Formula, Symmetry, Theory, Remark, Result
B1 lead(II) selenide, -, OFR2, -, cell volume (8 atoms) 227.0 Å³
InGa3Te2Se2, Cm, r2SCAN+D3(BJ), -, cell volume 459.9 Å³; number of formula units Z 2
TiTaSi2, Pmm2, r2SCAN, -, cell volume 61.12 Å³; number of formula units Z 1
KTi3N4, P3m1, r2SCAN, -, cell volume (8 atoms) 89.52 Å³; volume per atom 11.19 Å³
Ca2HgO3, R-3m, r2SCAN, -, "cell volume (hexagonal axes, Z = 3) 285.6 Å³"
Zn2Nb2Se5, P-3m1, r2SCAN+rVV10, -, cell volume (9 atoms) 177.8 Å³; volume per atom 19.76 Å³
Co2Rh2CuB2, Cmmm, PBEsol, -, cell volume 139.7 Å³; number of atoms in the cell 14
Rn, P6_3/mmc, r2SCAN+D3(BJ), doubtful: two programs disagree under rVV10, cell volume 132.4 Å³; number of atoms in the cell 2